With r2SCAN, we obtain for the 155Gd Mössbauer spectrum of GdPtAl [Pnma] a δ(Gd) relative to the SmPd3 source of 0.26 mm/s, a nuclear quadrupole coupling constant of gadolinium of 4.93 mm/s, an EFG Vzz (Gd) of 11.2 ×10²¹ V/m² and an asymmetry parameter η of the Gd EFG tensor of 0.07. Calculations on the 155Gd Mössbauer spectrum of BaGdO3 [Imma] with r2SCAN yield a δ(Gd) relative to the SmPd3 source of 0.10 mm/s, a nuclear quadrupole coupling constant of gadolinium of -1.66 mm/s, an EFG Vzz (Gd) of -3.77 ×10²¹ V/m² and an asymmetry parameter η of the Gd EFG tensor of 0.36.